Calculated properties

ZnCuSe2 (P3m1, trigonal); DFT-r2SCAN; 400–700 nm absorption cross section per volume of a sphere in water in the small-particle limit: 7.3 μm²/μm³; 700–1350 nm absorption cross section per volume of a sphere in water in the small-particle limit: 31 μm²/μm³
BaRh3BAs (Cmcm); DFT-r2SCAN; 400–700 nm absorption cross section per volume of a sphere in water in the small-particle limit: 15 μm²/μm³; 700–1350 nm absorption cross section per volume of a sphere in water in the small-particle limit: 4.3 μm²/μm³
Pd9Ta2Mg (I4/mmm, tetragonal); DFT-r2SCAN; 400–700 nm absorption cross section per volume of a sphere in water in the small-particle limit: 9.1 μm²/μm³; 700–1350 nm absorption cross section per volume of a sphere in water in the small-particle limit: 3.5 μm²/μm³
ZnZrSc2 (Imm2, orthorhombic); DFT-r2SCAN; 400–700 nm absorption cross section per volume of a sphere in water in the small-particle limit: 16 μm²/μm³; 700–1350 nm absorption cross section per volume of a sphere in water in the small-particle limit: 5.7 μm²/μm³
GaLa4TeSe2 (P2/m, monoclinic); r²SCAN+rVV10; 400–700 nm absorption cross section per volume of a sphere in water in the small-particle limit: 22 μm²/μm³; 700–1350 nm absorption cross section per volume of a sphere in water in the small-particle limit: 12 μm²/μm³
BaSr2LaRh (P4/mmm); DFT-r2SCAN; 400–700 nm absorption cross section per volume of a sphere in water in the small-particle limit: 32 μm²/μm³; 700–1350 nm absorption cross section per volume of a sphere in water in the small-particle limit: 9.1 μm²/μm³
Al2ZnCr (I4/mmm, tetragonal); DFT-r2SCAN; 400–700 nm absorption cross section per volume of a sphere in water in the small-particle limit: 8.9 μm²/μm³; 700–1350 nm absorption cross section per volume of a sphere in water in the small-particle limit: 4.7 μm²/μm³
Ca6Sb2ON (Fm-3m, cubic); DFT-r2SCAN; 400–700 nm absorption cross section per volume of a sphere in water in the small-particle limit: 4.3 μm²/μm³; 700–1350 nm absorption cross section per volume of a sphere in water in the small-particle limit: 13 μm²/μm³
LaAg8Sn3 (P3m1); DFT-r2SCAN; 400–700 nm absorption cross section per volume of a sphere in water in the small-particle limit: 14 μm²/μm³; 700–1350 nm absorption cross section per volume of a sphere in water in the small-particle limit: 2.9 μm²/μm³
Y3CaSe4 (Cmmm, orthorhombic); DFT-r2SCAN; 400–700 nm absorption cross section per volume of a sphere in water in the small-particle limit: 39 μm²/μm³; 700–1350 nm absorption cross section per volume of a sphere in water in the small-particle limit: 13 μm²/μm³
Ga4Ni4Sr3 (I-43m, cubic); DFT-r2SCAN; 400–700 nm absorption cross section per volume of a sphere in water in the small-particle limit: 23 μm²/μm³; 700–1350 nm absorption cross section per volume of a sphere in water in the small-particle limit: 7.6 μm²/μm³
In6ZnK (P4/mmm, tetragonal); DFT-r2SCAN; 400–700 nm absorption cross section per volume of a sphere in water in the small-particle limit: 13 μm²/μm³; 700–1350 nm absorption cross section per volume of a sphere in water in the small-particle limit: 3.1 μm²/μm³